First-principles data

a-GeSbTeS (atomic ratio Ge:Sb:Te:S = 5:27:56:12)
functional: r²SCAN with HSE06's shift
remark: a learned potential made the glass; this method failed a lab check: Tauc gap, between like materials
calculated Tauc band gap: 0.770 eV

Pnma PtSi(100) on Pm-3m SrTiO3(110), fit 2
functional: r²SCAN+rVV10
shortest film–substrate distance: 1.63 Å
interface dipole barrier: 1.12 eV

CaMg2Ti2O7 [Cmc21], at 300 K
functional: r²SCAN
κL along a: 3.9 W m⁻¹ K⁻¹
lattice contribution to the b-axis thermal conductivity: 4.3 W m⁻¹ K⁻¹
lattice part of the thermal conductivity along c: 4.0 W m⁻¹ K⁻¹

PtCaGeSi2 [I4mm]
functional: PBEsol
frequency of the lowest Γ-point optical mode (negative values denote imaginary frequencies): 98.73 cm-1

KCu2NbS4 (potassium copper niobium sulfide) [Ama2]
functional: r²SCAN
optical permittivity ε_opt: 5.01
ionic dielectric constant ε_ion: 5.34
refractive index: 2.24
linear birefringence: 0.285
below-gap reflectance: 0.146
αel: 25.8 Å³ per formula unit

intermetallic Ta2RhPd [I4/mmm]
functional: r²SCAN
ΔEf: -0.39 eV atom⁻¹

Bi4B4O14 [P-1]
functional: r²SCAN shifted to the HSE06 gap
direct absorption edge (α = 1 μm⁻¹): 2.97 eV
calculated absorption onset relative to the band gap: 0.12 eV
direct absorption edge (α = 10 μm⁻¹): 5.64 eV
direct absorption coefficient at 589 nm: 0.00 per μm
ideal PCE at 0.5 μm absorber thickness (direct transitions only): 3.8 %

Mn3SbTe3 [P6_3/m], T/K = 300
functional: r²SCAN+rVV10
median mean free path of heat carriers: 17 nm
median vg (heat carriers): 1.4 km s⁻¹
median heat-carrier lifetime: 12 ps

BaAu2O4 (barium gold oxide) [I4_1/a], N(O)
functional: HSE06
acceptor ionization energy (−1/0): 2.46 eV
(−1/0) CTL below the CBM: 0.64 eV

Ge2RuNbO6 [R3]
functional: vdW-DF2
ΔEf: -1.91 eV atom⁻¹

Cd4Mg2Se5S [P1], cell parameters taken from Mg2Hg4Se5S
functional: PBEsol
calculated min. direct gap: 1.093 eV

Sr2Pt3InGe4 (strontium platinum indium germanide) [P-4m2]
functional: r²SCAN
volume per atom: 20.5 Å³ per atom

Rb2Ga2PbSn [P4mm]
functional: r²SCAN
refractive index n (λ = 193 nm): 0.418
imaginary refractive index (193 nm): 1.602

AgInAt4 [I-4], +0.8% biaxial strain in the (001) plane
functional: r²SCAN
strain component in the direction normal to (001): -0.889 %

Cr5B2 (chromium boride) [I4/mcm]
functional: r²SCAN
volume per atom: 10.1 Å³ per atom

Co2Ni2CuRu2 [Pm]
functional: HSE06
DOS near EF (about ±0.4 eV): 0.389 states/eV per atom
spin polarization P close to the Fermi level: -12.22 %
largest local spin magnetic moment μ_spin: 2.149 μB

Mg6CoVO8 (magnesium cobalt vanadium oxide) [P4/mmm]
functional: r²SCAN+U shifted to the HSE06 gap
ordinary refractive index at 589 nm: 1.84
index of refraction along c at a wavelength of 589 nm: 2.09

CuTi2Te4 (copper titanium telluride) [C2/m]
functional: HSE06
volume per atom: 24.1 Å³ per atom

SnSiO4 [P222_1]
functional: rigid-ion Morse (force field)
frequency of the lowest Γ-point optical mode (negative values denote imaginary frequencies): -77.11 cm-1

HfBi2O4Se [P2_1/c]
functional: r²SCAN+rVV10
crystal density: 9.80 g/cc
energy relative to competing phases: 37 meV atom⁻¹
E_coh per atom: 5.34 eV atom⁻¹

Sr2Pt6AlB (strontium platinum aluminum boride) [R-3m]
functional: r²SCAN
Al quadrupolar coupling constant CQ (absolute value): 15.8 MHz
max. NQR freq. (Al): 4.73 MHz
boron electric field gradient (Vzz): -0.19 ×10²¹ V/m²
asymmetry parameter η of the B EFG tensor: 0.00
B quadrupolar coupling constant CQ (absolute value): 0.186 MHz
max. NQR freq. (B): 0.093 MHz

Zr2N [Pn-3m], no spin
functional: r²SCAN
calculated band gap: 0.00 eV

CrBO4 [I-4], neutral Cr vacancy, 30-atom cell
functional: r²SCAN
net spin magnetic moment per cell: 3.001 μB
largest local spin magnetic moment μ_spin: 0.913 μB

SiO2 [Cc]
functional: r²SCAN
electron Fröhlich coupling constant: 1.81
polaronic binding energy of a conduction electron: 191 meV
effective mass of the electron polaron: 0.79 m0
average longitudinal optical (LO) phonon energy: 103 meV

intermetallic TaAl6, film, in (101) orientation,, film thickness ~8 Å, {771}-oriented with respect to the parent cubic axes, In in place of the outermost Al
functional: r²SCAN
DOS near EF (about ±0.2 eV): 0.499 states/eV per atom

intermetallic Mg4PdZn [I422]
functional: r²SCAN
volume-specific absorption cross-section σ_abs/V of a small sphere in H₂O (400–700 nm): 15 μm²/μm³
volume-specific absorption cross-section σ_abs/V of a small sphere in H₂O (700–1350 nm): 2.2 μm²/μm³

intermetallic Zr2FeCo3 [P6_3/mmc]
functional: r²SCAN
zirconium electric field gradient (Vzz): 2.31 ×10²¹ V/m²
asymmetry parameter η of the Zr EFG tensor: 0.06
Zr quadrupolar coupling constant CQ (absolute value): 9.82 MHz
max. NQR freq. (Zr): 2.94 MHz
iron electric field gradient (Vzz): -3.54 ×10²¹ V/m²
asymmetry parameter η of the Fe EFG tensor: 0.24

SrFeCr2O8 (strontium iron chromium oxide) [P-3m1], -1% uniaxial deformation along [11-20]
functional: HSE12s
net spin moment: 0.33 μ_B/atom

CoSb2O6 [P42/mnm]
functional: LDA
remark: in its own antiferromagnetic order
net spin moment: 0.00 μ_B/atom

Mg3TeSe2 [Immm]
functional: PET-OMat-S (machine-learned potential)
volume per atom: 22.8 Å³ per atom

FeNiP4 (iron nickel phosphide) [P2/m]
functional: r²SCAN
maximum spin moment within an atomic sphere: 0.79 μB

intermetallic Ba5Pd2In [I4/mcm]
functional: r²SCAN
log-log slope of magnetic moment versus volume: 0.19
bulk modulus (K): 23.1 GPa